Simulation summary

At the r2SCAN+rVV10 level, monoclinic K2MgP2S6 in No. 14 shows a Vzz(K) of -1.16 ×10²¹ V/m², a quadrupole asymmetry parameter for potassium of 0.26, a size of the K NMR quadrupolar coupling CQ of 1.69 MHz, a highest nuclear quadrupole resonance frequency of potassium of 0.855 MHz, a Vzz(Mg) of 0.51 ×10²¹ V/m² and a quadrupole asymmetry parameter for magnesium of 0.37.
According to DFT-r2SCAN, orthorhombic SrPd2AsH in No. 63 has a Vzz(Sr) of 3.09 ×10²¹ V/m², a quadrupole asymmetry parameter for strontium of 0.22, a size of the Sr NMR quadrupolar coupling CQ of 22.8 MHz, a highest nuclear quadrupole resonance frequency of strontium of 3.78 MHz, a Vzz(As) of -3.24 ×10²¹ V/m² and a quadrupole asymmetry parameter for arsenic of 0.18.
According to r2SCAN+rVV10, BSeF in C2/m has a Vzz(B) of -0.67 ×10²¹ V/m², a quadrupole asymmetry parameter for boron of 0.26, a size of the B NMR quadrupolar coupling CQ of 0.658 MHz, a highest nuclear quadrupole resonance frequency of boron of 0.333 MHz, a Vzz(Se) of -13.2 ×10²¹ V/m² and a quadrupole asymmetry parameter for selenium of 0.76.
At the DFT-r2SCAN level, LaY3Cu2 in P4/mmm shows a Vzz(La) of -11.8 ×10²¹ V/m², a quadrupole asymmetry parameter for lanthanum of 0.00, a size of the La NMR quadrupolar coupling CQ of 58.9 MHz, a highest nuclear quadrupole resonance frequency of lanthanum of 12.6 MHz, a Vzz(Cu) of 0.49 ×10²¹ V/m² and a quadrupole asymmetry parameter for copper of 0.00.
According to r2SCAN+rVV10, triclinic CsYSn2Cl8 in No. 2 has a Vzz(Sn) of -16.9 ×10²¹ V/m² and a quadrupole asymmetry parameter for tin of 0.30.
At the DFT-r2SCAN level, trigonal AlSnO3 in No. 162 shows a Vzz(O) of 8.83 ×10²¹ V/m², a quadrupole asymmetry parameter for oxygen of 0.46, a size of the O NMR quadrupolar coupling CQ of 5.46 MHz and a highest nuclear quadrupole resonance frequency of oxygen of 1.58 MHz.
According to DFT-r2SCAN, orthorhombic Ca3InAl in No. 63 has a Vzz(In) of -1.97 ×10²¹ V/m², a quadrupole asymmetry parameter for indium of 0.10, a size of the In NMR quadrupolar coupling CQ of 36.8 MHz, a highest nuclear quadrupole resonance frequency of indium of 6.12 MHz, a Vzz(Al) of -0.51 ×10²¹ V/m² and a quadrupole asymmetry parameter for aluminum of 0.08.
According to r2SCAN+rVV10, monoclinic C6H8N2 in No. 14 has a Vzz(N) of -10.2 ×10²¹ V/m², a quadrupole asymmetry parameter for nitrogen of 0.44, a size of the N NMR quadrupolar coupling CQ of 5.04 MHz and a highest nuclear quadrupole resonance frequency of nitrogen of 4.34 MHz.
At the DFT-r2SCAN level, tetragonal Zr8C4O in No. 115 shows a Vzz(O) of 0.68 ×10²¹ V/m², a quadrupole asymmetry parameter for oxygen of 0.00, a size of the O NMR quadrupolar coupling CQ of 0.423 MHz and a highest nuclear quadrupole resonance frequency of oxygen of 0.127 MHz.
At the DFT-r2SCAN level, hexagonal Ti2Co3Si in No. 194 shows a Vzz(Ti) of 0.30 ×10²¹ V/m², a quadrupole asymmetry parameter for titanium of 0.00, a size of the Ti NMR quadrupolar coupling CQ of 1.78 MHz, a highest nuclear quadrupole resonance frequency of titanium of 0.381 MHz, a Vzz(Co) of 2.65 ×10²¹ V/m² and a quadrupole asymmetry parameter for cobalt of 0.73.
At the DFT-r2SCAN level, tetragonal AgPdTe in No. 129 shows a Vzz(Te) of -12.4 ×10²¹ V/m² and a quadrupole asymmetry parameter for tellurium of 0.00.
According to DFT-r2SCAN, TaWB2 in Pmc21 has a Vzz(Ta) of -2.66 ×10²¹ V/m², a quadrupole asymmetry parameter for tantalum of 0.62, a size of the Ta NMR quadrupolar coupling CQ of 204 MHz, a highest nuclear quadrupole resonance frequency of tantalum of 41.9 MHz, a Vzz(W) of -4.26 ×10²¹ V/m² and a quadrupole asymmetry parameter for tungsten of 0.91.
According to DFT-r2SCAN, tetragonal MgHfPd6 in No. 123 has a Vzz(Mg) of 0.15 ×10²¹ V/m², a quadrupole asymmetry parameter for magnesium of 0.00, a size of the Mg NMR quadrupolar coupling CQ of 0.730 MHz, a highest nuclear quadrupole resonance frequency of magnesium of 0.219 MHz, a Vzz(Hf) of -1.46 ×10²¹ V/m² and a quadrupole asymmetry parameter for hafnium of 0.00.
According to r2SCAN+rVV10, monoclinic C7H7ClN2 in No. 9 has a Vzz(Cl) of -3.34 ×10²¹ V/m², a quadrupole asymmetry parameter for chlorine of 0.48, a size of the Cl NMR quadrupolar coupling CQ of 6.59 MHz and a highest nuclear quadrupole resonance frequency of chlorine of 3.42 MHz.
According to DFT-r2SCAN, Sr4Ca3Mg in P4/mmm has a Vzz(Mg) of 0.06 ×10²¹ V/m², a quadrupole asymmetry parameter for magnesium of 0.00, a size of the Mg NMR quadrupolar coupling CQ of 0.291 MHz and a highest nuclear quadrupole resonance frequency of magnesium of 0.087 MHz.
According to DFT-r2SCAN, Cu4InGa in F-43m has a Vzz(Cu) of -6.86 ×10²¹ V/m², a quadrupole asymmetry parameter for copper of 0.00, a size of the Cu NMR quadrupolar coupling CQ of 36.5 MHz, a highest nuclear quadrupole resonance frequency of copper of 18.3 MHz, a Vzz(In) of 0.00 ×10²¹ V/m² and a Vzz(Ga) of 0.00 ×10²¹ V/m².
According to r2SCAN+rVV10, cubic LaBi3 in No. 221 has a Vzz(La) of 0.00 ×10²¹ V/m², a Vzz(Bi) of 67.0 ×10²¹ V/m², a quadrupole asymmetry parameter for bismuth of 0.00, a size of the Bi NMR quadrupolar coupling CQ of 684 MHz and a highest nuclear quadrupole resonance frequency of bismuth of 114 MHz.
At the DFT-r2SCAN level, rhombohedral CaIn2TiO6 in No. 146 shows a Vzz(Ca) of 2.54 ×10²¹ V/m², a quadrupole asymmetry parameter for calcium of 0.00, a size of the Ca NMR quadrupolar coupling CQ of 2.51 MHz, a highest nuclear quadrupole resonance frequency of calcium of 0.537 MHz, a Vzz(Ti) of 1.57 ×10²¹ V/m² and a quadrupole asymmetry parameter for titanium of 0.00.
According to DFT-r2SCAN, monoclinic Ti2TeS2 in No. 11 has a Vzz(Te) of -8.16 ×10²¹ V/m² and a quadrupole asymmetry parameter for tellurium of 1.
According to r2SCAN+rVV10, Ba8Rh3Se in R-3m has a Vzz(Rh) of -5.09 ×10²¹ V/m², a quadrupole asymmetry parameter for rhodium of 0.64, a Vzz(Se) of 3.70 ×10²¹ V/m² and a quadrupole asymmetry parameter for selenium of 0.00.
At the DFT-r2SCAN level, Sc2Rh3Zn in P-3m1 shows a Vzz(Sc) of 0.77 ×10²¹ V/m², a quadrupole asymmetry parameter for scandium of 0.00, a size of the Sc NMR quadrupolar coupling CQ of 4.09 MHz, a highest nuclear quadrupole resonance frequency of scandium of 0.877 MHz, a Vzz(Zn) of -0.98 ×10²¹ V/m² and a quadrupole asymmetry parameter for zinc of 0.00.
According to DFT-r2SCAN, Y2RuPt3Ge4 in P-4m2 has a Vzz(Y) of 2.78 ×10²¹ V/m², a quadrupole asymmetry parameter for yttrium of 0.39 and a quadrupole asymmetry parameter for ruthenium of 0.00.
According to DFT-r2SCAN, monoclinic LiZnF4 in No. 14 has a Vzz(Li) of 0.028 ×10²¹ V/m², a quadrupole asymmetry parameter for lithium of 0.83, a size of the Li NMR quadrupolar coupling CQ of 0.027 MHz, a highest nuclear quadrupole resonance frequency of lithium of 0.015 MHz, a Vzz(Zn) of -4.91 ×10²¹ V/m² and a quadrupole asymmetry parameter for zinc of 0.24.
According to DFT-r2SCAN, tetragonal dihafnium nitride in No. 141 has a Vzz(Hf) of 22.2 ×10²¹ V/m², a quadrupole asymmetry parameter for hafnium of 0.64, a size of the Hf NMR quadrupolar coupling CQ of 1805 MHz, a highest nuclear quadrupole resonance frequency of hafnium of 370 MHz, a Vzz(N) of 0.60 ×10²¹ V/m² and a quadrupole asymmetry parameter for nitrogen of 0.00.
At the DFT-r2SCAN level, tetragonal HfTa2Nb3 in No. 123 shows a Vzz(Hf) of -5.65 ×10²¹ V/m², a quadrupole asymmetry parameter for hafnium of 0.00, a size of the Hf NMR quadrupolar coupling CQ of 460 MHz, a highest nuclear quadrupole resonance frequency of hafnium of 98.7 MHz, a Vzz(Ta) of 3.72 ×10²¹ V/m² and a quadrupole asymmetry parameter for tantalum of 0.00.
According to r2SCAN+rVV10, Rb2SrI3Br in Immm has a Vzz(Rb) of -1.86 ×10²¹ V/m², a quadrupole asymmetry parameter for rubidium of 0.26, a size of the Rb NMR quadrupolar coupling CQ of 5.99 MHz, a highest nuclear quadrupole resonance frequency of rubidium of 3.03 MHz, a Vzz(Sr) of -2.13 ×10²¹ V/m² and a quadrupole asymmetry parameter for strontium of 0.75.
According to r2SCAN+rVV10, tetragonal C12H10CdN2O4 in No. 98 has a Vzz(N) of -7.23 ×10²¹ V/m², a quadrupole asymmetry parameter for nitrogen of 0.21, a size of the N NMR quadrupolar coupling CQ of 3.57 MHz, a highest nuclear quadrupole resonance frequency of nitrogen of 2.86 MHz, a Vzz(Cd) of -5.10 ×10²¹ V/m² and a quadrupole asymmetry parameter for cadmium of 0.95.
According to DFT-r2SCAN, tetragonal Nb4FeGa in No. 124 has a Vzz(Nb) of 4.80 ×10²¹ V/m², a quadrupole asymmetry parameter for niobium of 0.36, a size of the Nb NMR quadrupolar coupling CQ of 37.1 MHz, a highest nuclear quadrupole resonance frequency of niobium of 6.12 MHz, a Vzz(Fe) of 0.50 ×10²¹ V/m² and a quadrupole asymmetry parameter for iron of 0.00.
At the r2SCAN+U level, rhombohedral MnSi(BO3)2 in No. 148 shows a Vzz(Mn) of -2.56 ×10²¹ V/m², a quadrupole asymmetry parameter for manganese of 0.00, a size of the Mn NMR quadrupolar coupling CQ of 20.4 MHz, a highest nuclear quadrupole resonance frequency of manganese of 6.13 MHz, a Vzz(Si) of 0.065 ×10²¹ V/m² and a quadrupole asymmetry parameter for silicon of 0.03.
According to DFT-r2SCAN, EuMgNi2Ge2 in P-3m1 has a Vzz(Ge) of -0.28 ×10²¹ V/m², a quadrupole asymmetry parameter for germanium of 0.07, a size of the Ge NMR quadrupolar coupling CQ of 1.33 MHz and a highest nuclear quadrupole resonance frequency of germanium of 0.221 MHz.
At the DFT-r2SCAN level, monoclinic neodymium orthotantalate in No. 14 shows a Vzz(Ta) of 10.9 ×10²¹ V/m², a quadrupole asymmetry parameter for tantalum of 0.75, a size of the Ta NMR quadrupolar coupling CQ of 834 MHz and a highest nuclear quadrupole resonance frequency of tantalum of 168 MHz.
According to r2SCAN+rVV10, C16H12I2 in R-3m has a Vzz(I) of 94.0 ×10²¹ V/m², a quadrupole asymmetry parameter for iodine of 0.00, a size of the I NMR quadrupolar coupling CQ of 1564 MHz and a highest nuclear quadrupole resonance frequency of iodine of 469 MHz.